Computed values

At the DFT-r2SCAN level, LaAlSi2 in P-3m1 shows a shear modulus of 42 GPa and a Young's modulus E of 107 GPa.
According to r2SCAN+rVV10 and r2SCAN, Ag2CdSnSeS3 in Cm has a maximum longitudinal piezoelectric modulus e of 0.38 C m⁻², a highest longitudinal piezoelectric charge constant d of 11.1 pC/N, a highest piezoelectric d constant for shear deformation of 21.1 pC/N, a magnitude of the hydrostatic piezoelectric strain constant of 0.8 pC/N, a maximum g_33 over all directions of 112 mV m/N and a largest electromechanical coupling k_t² of 1.8 %.
At the DFT-r2SCAN level, the Nd₂Co₂In (041) surface in Cmmm shows a WF of 3.4 eV.
At the DFT-r2SCAN level, LiLa₂PuS₅ in Cmc2₁ shows an E_above_hull of 35 meV atom⁻¹, an E_coh per atom of 5.27 eV atom⁻¹, a calculated density of 5.54 g/cc and a SOC-corrected formation energy of -2.216 eV atom⁻¹.
According to DFT-r2SCAN, Ag₆AlSn in P4/mmm has a shear modulus of 25.2 GPa, a Young's modulus E of 69.7 GPa, a Poisson's ratio σ of 0.38, a calculated density of 9.28 g/cc, a bulk modulus B of 96.7 GPa and an A_U of 1.8.
According to DFT-r2SCAN, Y2Fe17C3 in R-3m has a 11 component of the elastic stiffness tensor in Voigt notation of 254 GPa, a 12 component of the elastic stiffness tensor in Voigt notation of 94.4 GPa, a 13 component of the elastic stiffness tensor in Voigt notation of 96.5 GPa, a 33 component of the elastic stiffness tensor in Voigt notation of 308 GPa, a 44 component of the elastic stiffness tensor in Voigt notation of 77.2 GPa and a 14 component of the elastic stiffness tensor in Voigt notation of -0.9 GPa.
At the DFT-PBEsol level, BaSrPdAg in F-43m (remark: without LO-TO splitting) shows a highest phonon wavenumber at q = 0 (without LO–TO splitting) of 112 cm-1.
According to DFT-r2SCAN, a self-localized electron in baddeleyite TiO₂ has a self-trapping energy of 0.11 eV, a level position below the CBM of 0.50 eV and a lattice deformation energy of 0.39 eV.
At the DFT-r2SCAN level, La₅Ir₂ in C2/c shows a 5d-projected local density of states at the Fermi level per eV per lanthanum atom of 1.00, a 4f-projected local density of states at the Fermi level per eV per lanthanum atom of 0.10 and a 5d-projected local density of states at the Fermi level per eV per iridium atom of 0.26.
At the r2SCAN + SOC level, hole carriers in Rb₂KRhF₆ in Fm-3m (remark: The holes are so heavy that they may hop rather than move in bands, which the calculation assumes) shows a highest power factor normalised by the relaxation time at 300 K of 1.8 ×10¹⁰ W/(m K² s), a highest power factor normalised by the relaxation time at 600 K of 1.3 ×10¹⁰ W/(m K² s) and a highest power factor normalised by the relaxation time at 900 K of 1.2 ×10¹⁰ W/(m K² s).
At the r2SCAN+D3(BJ) level, La₂YCuO₆ in P2/m (remark: doubtful: it includes the strain energy of another functional's geometry) shows a ΔH_mix relative to La₃CuO₆ (P2/m) and Y₃CuO₆ (P2/m) of 37.83 meV atom⁻¹.
According to DFT-r2SCAN, BaSrMgSi₂O₇ in P2₁ has a 44 component of the elastic stiffness tensor in Voigt notation of 55.2 GPa, a 55 component of the elastic stiffness tensor in Voigt notation of 46.1 GPa, a 66 component of the elastic stiffness tensor in Voigt notation of 42.1 GPa, a 15 component of the elastic stiffness tensor in Voigt notation of -2.4 GPa, a 25 component of the elastic stiffness tensor in Voigt notation of 1.6 GPa and a 35 component of the elastic stiffness tensor in Voigt notation of -2.9 GPa.
According to DFT-r2SCAN, RuPt2 in I4/mmm has a N(E_F) including spin-orbit coupling of 1.24 per eV per atom and a spin-orbit-corrected cohesive energy E_coh of 5.46 eV atom⁻¹.
At the HSE06 + SOC level, ZnMoN2 in P63/mmc shows a thermopower S (undoped, T = 600 K) of -179 uV/K and a thermopower S (undoped, T = 900 K) of -134 uV/K.
According to DFT-r2SCAN, RbPbIF₂ in Cmcm has a theoretical band gap of 3.7 eV.
According to DFT-r2SCAN, Fe₃Co₂ in R-3m has a DOS(E_F) of 0.42 per eV per atom.